Na₃Rb₂Br₅ [C2/m] / DFT-r2SCAN / volume of the unit cell 650.3 Å³ / number of formula units Z 2 / volume per atom 32.52 Å³
chalcopyrite CdSiAs2 [I-42d] / PBE+D3 / volume of the unit cell 384.8 Å³ / number of atoms in the cell 16
TlSbP₂Se₆ [P2₁] / r2SCAN+rVV10 / volume of the unit cell (Z = 2) 540.8 Å³
HgNaAsS₄ [I-4] / r2SCAN+rVV10 / volume of the unit cell (14 atoms) 327.5 Å³ / volume per atom 23.39 Å³
Ta₂N₃ [P-3m1] / DFT-r2SCAN / volume of the unit cell 61.55 Å³ / number of formula units Z 1 / volume per atom 12.31 Å³
PtHgO₂ [C2/m] / r2SCAN+rVV10 / volume of the unit cell 116.7 Å³ / number of atoms in the cell 8
Te₂PtS₆ [C2/m] / optPBE-vdW / volume of the unit cell 443.3 Å³ / number of atoms in the cell 18
GeFCl [P4/nmm] / DFT-r2SCAN / volume of the unit cell 103.3 Å³ / number of atoms in the cell 6
Al₆ThTb₂ [P-3m1] / DFT-r2SCAN / volume of the unit cell (Z = 2) 372.6 Å³
BaMn2O3 [Fdd2] / DFT-r2SCAN / volume of the unit cell 736.8 Å³ / number of formula units Z 8
KGeH₃ [R3m] / DFT-PBEsol / volume of the unit cell (hexagonal axes) 237.4 Å³ / number of atoms in the cell 15
TaNbCo6 [P-6m2] / PET-OMat-S (machine-learned potential) / volume of the unit cell 96.30 Å³ / number of atoms in the cell 8
Mg₂CaSb₂ [P-3m1] / DFT (LDA) / volume of the unit cell 135.3 Å³ / number of formula units Z 1
YAgSn [P-62m] / DFT-PBE / volume of the unit cell (Z = 3) 214.9 Å³
Sc7PbB12Bi [P3m1] / r2SCAN+rVV10 / volume of the unit cell (21 atoms) 259.6 Å³
Pt₄₅Zr₆Sc₁₂Y [R3m] / DFT-r2SCAN / volume of the unit cell (hexagonal axes) 3143 Å³ / number of atoms in the cell 192 / volume per atom 16.37 Å³
Cd2Zn2S3Se [R3m] / Stillinger-Weber (force field) / volume of the unit cell (hexagonal axes) 553.7 Å³ / number of formula units Z 3
ZrTi2Ni2Pd2As4 [Pm] / DFT-r2SCAN / volume of the unit cell 177.3 Å³ / number of atoms in the cell 11
In₂Al₂PAs₂Sb [Pmm2] / PET-OMAD-S (machine-learned potential) / volume of the unit cell 208.8 Å³ / number of formula units Z 1
Ta4NbC5 [R-3m] / DFT-PBEsol / volume of the unit cell (hexagonal axes) 329.2 Å³ / number of atoms in the cell 30
Al₂In₂NSb₃ [Pmm2] / DFT-PBE / volume of the unit cell 212.0 Å³ / number of atoms in the cell 8
Be₂BaN₂ [I4/mcm] / DFT-r2SCAN / volume of the unit cell 269.0 Å³ / number of formula units Z 4
B₄C [Cm] / DFT-r2SCAN / volume of the unit cell 216.6 Å³ / number of atoms in the cell 30
ScNbSn [P4/nmm] / DFT-r2SCAN / volume of the unit cell (6 atoms) 129.7 Å³
ZnCoLa [P-62m] / SevenNet-0 (machine-learned potential) / volume of the unit cell 175.8 Å³ / number of formula units Z 3
Bi₂Ag₃K₂Fr [R-3m] / DFT-PBEsol / volume of the unit cell (hexagonal axes) 790.9 Å³ / number of atoms in the cell 24
simple cubic Ge [Pm-3m] / DFT-PBE / volume of the unit cell 19.89 Å³ / number of atoms in the cell 1
SnAg₂BeS₄ [I-42m] / DFT-PBEsol / volume of the unit cell 328.0 Å³ / number of formula units Z 2
Sn₂Ir [Fm-3m] / DFT-PBE / volume of the unit cell (12 atoms) 266.5 Å³
Sn₅CdFe [Ama2] / optPBE-vdW / volume of the unit cell 701.7 Å³ / number of atoms in the cell 28 / volume per atom 25.06 Å³
ZrTiV2Co4Si4 [Pm] / DFT-PBE / volume of the unit cell 155.9 Å³ / number of formula units Z 1
Ni₄AcB [P6/mmm] / DFT-r2SCAN / volume of the unit cell (Z = 2) 161.2 Å³